DFT results

r2SCAN with HSE06 band edges run on AgCaSb in Pnma, Sn incorporated on the Sb sublattice, in the growth that favours it most finished: formation energy with Fermi level in mid gap = -0.10 eV
r2SCAN with HSE06 band edges run on Cd2ZnS3 in Imm2, Cd on Zn's site, in the growth that favours it most finished: formation energy with Fermi level in mid gap = 0.04 eV
r2SCAN with HSE06 band edges run on AlInO3 in P6_3/mmc, interstitial H, in the growth that favours it most finished: formation energy with Fermi level in mid gap = 0.70 eV
r2SCAN+rVV10 with HSE06 band edges run on In4CdAs4Se in R3m, antisite As on the Se sublattice, in the growth that favours it most finished: formation energy with Fermi level in mid gap = 0.50 eV
r2SCAN with HSE06 band edges run on Pt3Ca2O8 in R-3m, Cl incorporated on the O sublattice, site 6c at 0 0 0.1, in equilibrium with the phases into which the crystal would decompose (remark: further charges may be stable) finished: formation energy with Fermi level in mid gap = 2.28 eV
r2SCAN+rVV10 with HSE06 band edges run on Ag2CdSnSeS3 in Cm, interstitial H, in the growth that favours it most finished: formation energy with Fermi level in mid gap = 1.04 eV
r2SCAN+rVV10 with HSE06 band edges run on InMgCuTe3 in Cm, N incorporated on the Te sublattice, site 2a at 0.84 0 0.6, in the growth that favours it most finished: formation energy with Fermi level in mid gap = 2.01 eV
r2SCAN with HSE06 band edges run on In2Ca3Si3O12 garnet, missing O atom, in the growth that favours it most (remark: further charges may be stable) finished: formation energy with Fermi level in mid gap = 1.66 eV
r2SCAN+rVV10 with HSE06 band edges run on CdCu2GeTe2Se2 in C2, In incorporated on the Cd sublattice, in the growth that favours it most finished: formation energy with Fermi level in mid gap = 0.36 eV
r2SCAN+rVV10 with HSE06 band edges run on wurtzite gallium(III) antimonide in P6_3mc, antisite Ga on the Sb sublattice, in the growth that favours it most (remark: further charges may be stable) finished: formation energy with Fermi level in mid gap = 0.45 eV
r2SCAN with HSE06 band edges run on Cu2AlBSe4 in I-4, Si on Al's site, in the growth that favours it most finished: formation energy with Fermi level in mid gap = 1.51 eV
r2SCAN+rVV10 with HSE06 band edges run on NdTlS2 in R-3m, F incorporated on the S sublattice, in the growth that favours it most finished: formation energy with Fermi level in mid gap = 1.32 eV
r2SCAN with HSE06 band edges run on GaIn3N4 in Cm, antisite In on the Ga sublattice, in equilibrium with the phases into which the crystal would decompose (remark: Its formation energy is below zero at every Fermi level, so either the crystal takes up this defect in bulk, or a competing phase that would limit it isn't listed) finished: formation energy with Fermi level in mid gap = -0.41 eV
r2SCAN with HSE06 band edges run on Ca4SrO5 in C2/m, N incorporated on the O sublattice, site 2c at 0 0 0.5, in the growth that favours it most finished: formation energy with Fermi level in mid gap = 1.02 eV
r2SCAN+rVV10 with HSE06 band edges run on Sb8Se3S9 in P-1, S on Sb's site, site 2i at 0.36 0.17 0.47, in the growth that favours it most finished: formation energy with Fermi level in mid gap = 0.72 eV
r2SCAN+rVV10 with HSE06 band edges run on AlAgSiSe4 in I-4, missing Ag atom, in the growth that favours it most (remark: further charges may be stable) finished: formation energy with Fermi level in mid gap = -0.30 eV